First-principles data

HSE06 gives Zn4TaNbN6 (space group Cm) (remark: doubtful) a directional harmonic mean hole mass ⟨1/mh*⟩⁻¹ of 1.512 m_0.

rVV10 predicts that C6H2Br4 (space group P21/c) (remark: doubtful) has a directional harmonic mean hole mass ⟨1/mh*⟩⁻¹ of 2.352 m_0.

r2SCAN+D3(BJ) predicts that triclinic C₂₂H₃₂Se₄ (space group P1̄) has a directional harmonic mean hole mass ⟨1/mh*⟩⁻¹ of 1.587 m_0, a Hill-averaged shear modulus GH of 4.36 GPa, an E_Hill of 11.56 GPa and a ν_VRH of 0.326.

TASK predicts that orthorhombic C₆H₁₃ClN₂ (space group Cmc2₁) (remark: doubtful) has a directional harmonic mean hole mass ⟨1/mh*⟩⁻¹ of 7.879 m_0.

r2SCAN+D3(BJ) gives monoclinic C₂H₃AgClN (space group P2₁/m) (under 0.5 GPa) (remark: doubtful) a directional harmonic mean hole mass ⟨1/mh*⟩⁻¹ of 2.178 m_0.

BLYP predicts that Al2PbZrO6 (space group R3) has a directional harmonic mean hole mass ⟨1/mh*⟩⁻¹ of 1.467 m_0.

vdW-DF2 gives orthorhombic SrPbSnO₄ (space group Cmcm) (remark: doubtful) a directional harmonic mean hole mass ⟨1/mh*⟩⁻¹ of 0.632 m_0.

MGGAC predicts that beta-tetrathiafulvalene (C₆H₄S₄) (under 1.5 GPa) has a directional harmonic mean hole mass ⟨1/mh*⟩⁻¹ of 1.976 m_0.

LDA predicts that monoclinic SnPt₂Se₆ (space group C2/m) (+1% [010] uniaxial strain) has a directional harmonic mean hole mass ⟨1/mh*⟩⁻¹ of 0.399 m_0.

LDA predicts that monoclinic C₁₄H₂₄Si₂ (space group C2/m) (remark: doubtful) has a directional harmonic mean hole mass ⟨1/mh*⟩⁻¹ of 2.829 m_0.

rMS-RPBEl predicts that tetragonal ordered Ga₀.₂Al₀.₈N (space group I4̄) has a directional harmonic mean hole mass ⟨1/mh*⟩⁻¹ of 0.610 m_0.

TM predicts that GaSbO4 (space group F-43m) (remark: doubtful) has a directional harmonic mean hole mass ⟨1/mh*⟩⁻¹ of 2.566 m_0.

rMS-RPBEl predicts that Mg2SiO4 (space group P-3m1) (-2.4% biaxial strain in the (0001) plane) has a directional harmonic mean hole mass ⟨1/mh*⟩⁻¹ of 3.529 m_0, a strain energy per atom of 9.705 meV/atom and a ⟨σ∥⟩ (tension positive) of -5.884 GPa.

PBEsol predicts that Ga2MnWO8 (space group Cmmm) has a directional harmonic mean hole mass ⟨1/mh*⟩⁻¹ of 2.218 m_0, a Hill-averaged shear modulus GH of 96.71 GPa, an E_Hill of 249.3 GPa, a max. atomic spin moment ms of 2.461 Bohr magnetons, a ν_VRH of 0.289 and a longitudinal sound velocity vl (polycrystalline) of 6.885 km s⁻¹.

r2SCAN predicts that cubic LiCu₃TiS₄ (space group P4̄3m) has a directional harmonic mean hole mass ⟨1/mh*⟩⁻¹ of 0.775 m_0.

r2SCAN gives Ca3WO6 (space group P21/c) (+2.4% uniaxial strain along [100], other dimensions held) (remark: doubtful) a directional harmonic mean hole mass ⟨1/mh*⟩⁻¹ of 3.893 m_0.